Within r2SCAN+rVV10, RbAgCrTe3 [P21/m] is found to have a Bader volume averaged over Rb sites of 28.5 Å³, a Bader volume averaged over Ag sites of 20.8 Å³, a Bader volume averaged over Cr sites of 12.3 Å³ and a Bader volume averaged over Te sites of 39.1 Å³.

tetragonal Al2Mg9Sr [I4_1/amd, no. 141] was studied in r2SCAN, where its Bader volume averaged over Sr sites equals 23.8 Å³, its Bader volume averaged over Mg sites equals 14.3 Å³ and its Bader volume averaged over Al sites equals 60.3 Å³.

triclinic GaPt2Ni4 [P1, no. 1] was studied in r2SCAN, where its Bader volume averaged over Ni sites equals 10.8 Å³, its Bader volume averaged over Pt sites equals 16.7 Å³ and its Bader volume averaged over Ga sites equals 10.7 Å³.

Within r2SCAN, Zr2CrIn [P4/mmm] is found to have a Bader volume averaged over Zr sites of 17.2 Å³, a Bader volume averaged over Cr sites of 19.1 Å³ and a Bader volume averaged over In sites of 26.0 Å³.

tetragonal CoTa4As [I422, no. 97] was studied in r2SCAN, where its Bader volume averaged over Ta sites equals 16.1 Å³, its Bader volume averaged over Co sites equals 14.2 Å³ and its Bader volume averaged over As sites equals 17.3 Å³.

Within r2SCAN, monoclinic Tl2Na2B10O17 [C2/c, no. 15] is found to have a Bader volume averaged over Na sites of 8.5 Å³, a Bader volume averaged over Tl sites of 33.5 Å³, a Bader volume averaged over B sites of 1.4 Å³ and a Bader volume averaged over O sites of 15.4 Å³.

monoclinic SrCu2Te2O6Cl2 [P2_1, no. 4] was studied in r2SCAN+U, where its Bader volume averaged over Sr sites equals 17.6 Å³, its Bader volume averaged over Cu sites equals 10.8 Å³, its Bader volume averaged over Te sites equals 18.2 Å³, its Bader volume averaged over Cl sites equals 28.0 Å³ and its Bader volume averaged over O sites equals 14.2 Å³.

Y6Ir2AuTe3 [C2/m] was studied in r2SCAN+rVV10, where its Bader volume averaged over Y sites equals 16.1 Å³, its Bader volume averaged over Ir sites equals 34.9 Å³, its Bader volume averaged over Au sites equals 34.4 Å³ and its Bader volume averaged over Te sites equals 40.5 Å³.

Within r2SCAN, hexagonal Co3Zr7 [P6_3mc, no. 186] is found to have a Bader volume averaged over Zr sites of 18.1 Å³ and a Bader volume averaged over Co sites of 21.9 Å³.

Within r2SCAN+rVV10, orthorhombic CsCaI3 [Pnma] is found to have a Bader volume averaged over Cs sites of 41.2 Å³, a Bader volume averaged over Ca sites of 14.4 Å³ and a Bader volume averaged over I sites of 55.2 Å³.

Within r2SCAN, LiNi2Si [Fm-3m] is found to have a Bader volume averaged over Li sites of 2.6 Å³, a Bader volume averaged over Ni sites of 13.0 Å³ and a Bader volume averaged over Si sites of 12.8 Å³.

orthorhombic AuNd2P3 [Pnma, no. 62] was studied in r2SCAN, where its Bader volume averaged over Nd sites equals 19.4 Å³, its Bader volume averaged over Au sites equals 22.7 Å³ and its Bader volume averaged over P sites equals 23.5 Å³.